Computed values

AsSe6IF6 in #13 was studied in r2SCAN+rVV10, where its valence-band hole effective mass at an angle of 2° to c equals 2.0 m_e, its hole effective mass along the b axis equals 4.3 m_e and its hole effective mass at 2° from the a* axis equals 11 m_e.
Within r2SCAN+rVV10, BaBi2Se4 in #63 is found to have an effective hole mass along the crystallographic c axis of 0.46 m_e, an a-axis hole effective mass of 0.99 m_e and a hole effective mass along the b axis of 1.7 m_e.
Within r2SCAN+U, BaCo2V2O8 in I41/acd is found to have a hole effective mass in the ab plane of 23 m_e and an effective hole mass along the crystallographic c axis of 7.1 m_e.
Within r2SCAN+rVV10, C9H10ClNO3 in #9 is found to have a hole effective mass at 3° from the a* axis of 2.9 m_e and a valence-band hole effective mass at an angle of 3° to c of 6.6 m_e.
LiTb2FeO6 in R-3 was studied in r2SCAN+U, where its hole effective mass in the ab plane equals 2.8 m_e and its effective hole mass along the crystallographic c axis equals 0.69 m_e.
DyI3 in C2/m was studied in r2SCAN+rVV10, where its hole effective mass at 13° from the normal to the ab plane equals 0.65 m_e, its valence-band hole effective mass at an angle of 13° to a equals 1.8 m_e and its hole effective mass along the b axis equals 4.0 m_e.
Within r2SCAN meta-GGA, PbPuV2O8 in #12 is found to have a hole effective mass at 2° from the normal to the ab plane of 1.6 m_e, a valence-band hole effective mass at an angle of 2° to a of 11 m_e and a hole effective mass along the b axis of 35 m_e.
Within r2SCAN+U, AlCrWO6 in #163 is found to have a hole effective mass in the ab plane of 12 m_e and an effective hole mass along the crystallographic c axis of 4.3 m_e.
GaGeMoO6 in #102 was studied in r2SCAN+U, where its hole effective mass in the ab plane equals 3.0 m_e and its effective hole mass along the crystallographic c axis equals 3.8 m_e.
BaAgIrF6 in #149 was studied in r2SCAN meta-GGA, where its hole effective mass in the ab plane equals 35 m_e and its effective hole mass along the crystallographic c axis equals 27 m_e.
C2H6N8O4 in P-1 was studied in r2SCAN+rVV10, where its hole mass 20° off the (010) normal equals 7.0 m_e and its valence-band hole effective mass at an angle of 15° to a equals 40 m_e.
Within r2SCAN+rVV10, AgCuCl4 in #15 is found to have an a-axis hole effective mass of 0.71 m_e and a hole effective mass along the b axis of 4.2 m_e.
Ca7H12I2 in #174 was studied in r2SCAN meta-GGA, where its hole effective mass in the ab plane equals 3.1 m_e and its effective hole mass along the crystallographic c axis equals 1.1 m_e.
Nb(PF6)F4 in #2 was studied in r2SCAN+rVV10, where its hole mass along an axis tilted 7° from [110] equals 41 m_e.
Within r2SCAN+U, MgVO3 in #63 is found to have an effective hole mass along the crystallographic c axis of 19 m_e.
BaPbMnSe3 in #63 was studied in r2SCAN+rVV10, where its effective hole mass along the crystallographic c axis equals 0.33 m_e, its a-axis hole effective mass equals 1.3 m_e and its hole effective mass along the b axis equals 1.7 m_e.